Computed values

HSE06 run on MgZnSi (F-43m) finished: volume of the unit cell (Z = 4) = 226.7 Å³
GGA-PBE run on Ag₂CuAl (#156) finished: unit cell volume (Z = 1) = 63.57 Å³
r²SCAN+U run on NiPtO₃ (#148) finished: unit cell volume (hexagonal axes, 30 atoms) = 317.7 Å³
GGA-PBEsol run on ScCu₃Ga₂O₆ (#12) finished: unit cell volume (Z = 2) = 274.7 Å³, volume per atom = 11.44 Å³
MACE-MPA-0 (machine-learned potential) run on Bi₂AlFeO₆ (#38) finished: unit cell volume (20 atoms) = 286.6 Å³
r²SCAN+rVV10 run on La₃BiO₄Br₄ (#25) finished: unit-cell volume = 253.9 Å³, number of formula units Z = 1
r²SCAN run on Mg₂Co₃Sn (#166) finished: conventional cell volume (hexagonal axes) = 279.4 Å³, number of formula units Z = 3
r²SCAN run on TlHgScF6 (P312) finished: unit cell volume = 168.7 Å³, number of formula units Z = 1
r²SCAN+U run on SrFeSi₂O₆ (#2) finished: cell volume V = 237.0 Å³, number of atoms in the cell = 20
HSE06 run on Ba₂SrS₃ (#71) finished: unit-cell volume = 373.3 Å³, number of formula units Z = 2
r²SCAN run on SrLa₂H₈ (#71) finished: volume of the unit cell (22 atoms) = 269.5 Å³, volume per atom = 12.25 Å³
PBE0 run on Sn₄GeTe₅ (#166) finished: unit cell volume (hexagonal axes) = 932.2 Å³, number of formula units Z = 3